the platinum zinc silicide Pt2ZnSi2 (C2/m, no. 12) was studied in r2SCAN meta-GGA, where its volume of the conventional unit cell equals 160.5 Å³ and its number of formula units Z equals 2.

Within PET-OMAD-S (machine-learned potential), Zn2TaN3 (C2/m) is found to have a volume of the conventional unit cell (24 atoms) of 247.3 Å³ and a volume per atom of 10.30 Å³.

Within r2SCAN+SOC, AgInSn intermetallic (Amm2, no. 38) is found to have a volume of the conventional unit cell (6 atoms) of 138.2 Å³.

Within MACE-MPA-0+D3(BJ) (machine-learned potential), PbB2HfSe6 (R-3) is found to have a volume of the conventional unit cell (hexagonal axes) of 732.6 Å³ and a number of atoms in the cell of 30.

the sodium neodymium selenide NaNdSe2 (R-3m, no. 166) was studied in r2SCAN+rVV10, where its volume of the conventional unit cell (hexagonal axes, Z = 3) equals 322.4 Å³.

Within r2SCAN+rVV10, RbAu4In4 intermetallic (I4/m, no. 87) is found to have a volume of the conventional unit cell of 446.2 Å³ and a number of formula units Z of 2.

Within DFT (PBE), Co3PdSi4 (R3) is found to have a volume of the conventional unit cell (hexagonal axes) of 281.5 Å³ and a number of formula units Z of 3.

the calcium hafnium oxide CaHfO3 (R-3c, no. 167) was studied in r2SCAN meta-GGA, where its volume of the conventional unit cell (hexagonal axes, Z = 6) equals 385.4 Å³ and its volume per atom equals 12.85 Å³.

Within DFT (PBEsol), HfTi2InC (P4/mmm) is found to have a volume of the conventional unit cell (5 atoms) of 79.28 Å³ and a volume per atom of 15.86 Å³.

Within r2SCAN meta-GGA, the barium silver tin telluride BaAg2SnTe4 (I222, no. 23) is found to have a volume of the conventional unit cell (Z = 2) of 558.9 Å³.

the gadolinium scandium sulfide Gd3ScS (Pm-3m, no. 221) was studied in HSE06 hybrid DFT, where its volume of the conventional unit cell (Z = 1) equals 153.1 Å³ and its volume per atom equals 30.62 Å³.

SiCl4 (I4_1/amd, no. 141) was studied in r2SCAN+rVV10, where its volume of the conventional unit cell (20 atoms) equals 583.0 Å³.

Within AM05, the scandium bismuth selenide Sc4BiSe3 (I4/mmm, no. 139) is found to have a volume of the conventional unit cell of 345.0 Å³, a number of atoms in the cell of 16 and a volume per atom of 21.56 Å³.

Mn2SbBr (P3m1, no. 156) was studied in optB88-vdW, where its volume of the conventional unit cell equals 97.55 Å³ and its number of formula units Z equals 1.

Within PBE+D3, zinc-blende BN is found to have a volume of the conventional unit cell of 47.23 Å³, a number of atoms in the cell of 8 and a volume per atom of 5.904 Å³.

the sodium copper selenide NaCuSe (P4/nmm, no. 129) was studied in r2SCAN meta-GGA, where its volume of the conventional unit cell equals 112.1 Å³ and its number of formula units Z equals 2.

Sc6SbSe5 (C2/m, no. 12) was studied in r2SCAN meta-GGA, where its volume of the conventional unit cell (Z = 2) equals 509.0 Å³.

SbSe3 (P4/mmm, no. 123) was studied in PET-OMAD-S (machine-learned potential), where its volume of the conventional unit cell equals 93.92 Å³ and its number of atoms in the cell equals 4.

Within SevenNet-0 (machine-learned potential), Co6BSn2 (Fm-3m) is found to have a volume of the conventional unit cell (36 atoms) of 436.6 Å³.

Ca3SiS (P3m1, no. 156) was studied in r2SCAN meta-GGA, where its volume of the conventional unit cell equals 142.2 Å³ and its number of atoms in the cell equals 5.

the calcium zinc tungsten oxide Ca2ZnWO6 (I4/m, no. 87) was studied in HSE06 hybrid DFT, where its volume of the conventional unit cell equals 235.1 Å³ and its number of atoms in the cell equals 20.

Cu2LaRa2TlO7 (Pmm2, no. 25) was studied in r2SCAN meta-GGA, where its volume of the conventional unit cell (Z = 1) equals 203.5 Å³ and its volume per atom equals 15.65 Å³.

the magnesium gallium oxide Mg4Ga2O7 (P6_3/mmc, no. 194) was studied in DFT (PBEsol), where its volume of the conventional unit cell equals 292.3 Å³, its number of formula units Z equals 2 and its volume per atom equals 11.24 Å³.

cubic Laves phase Ir2Th was studied in r2SCAN meta-GGA, where its volume of the conventional unit cell (Z = 8) equals 452.2 Å³.

Within MACE-MPA-0 (machine-learned potential), Mn3Sn intermetallic (P6_3/mmc, no. 194) is found to have a volume of the conventional unit cell of 111.2 Å³, a number of formula units Z of 2 and a volume per atom of 13.91 Å³.

SnFeCuLiS4 (I-4, no. 82) was studied in r2SCAN meta-GGA, where its volume of the conventional unit cell (16 atoms) equals 327.7 Å³.

Within DFT (PBEsol), the lithium aluminum sulfide LiAlS2 (I-42d, no. 122) is found to have a volume of the conventional unit cell (16 atoms) of 313.0 Å³.

Within r2SCAN meta-GGA, the strontium ruthenium silicide SrRuSi3 (I4mm, no. 107) is found to have a volume of the conventional unit cell of 181.5 Å³, a number of formula units Z of 2 and a volume per atom of 18.15 Å³.

Within SCAN, 211 MAX phase AlTi2C is found to have a volume of the conventional unit cell (8 atoms) of 110.7 Å³.

Within PET-MAD-S 1.6 (machine-learned potential), the indium gallium nitride In2GaN3 (Imm2, no. 44) is found to have a volume of the conventional unit cell (Z = 2) of 168.9 Å³.

Within r2SCAN meta-GGA, PaO2Cl (P-3m1, no. 164) is found to have a volume of the conventional unit cell (Z = 2) of 134.2 Å³ and a volume per atom of 16.78 Å³.

Within r2SCAN meta-GGA, AlFe3Ni4Cu8S16 (I-42m, no. 121) is found to have a volume of the conventional unit cell of 1121 Å³, a number of formula units Z of 2 and a volume per atom of 17.52 Å³.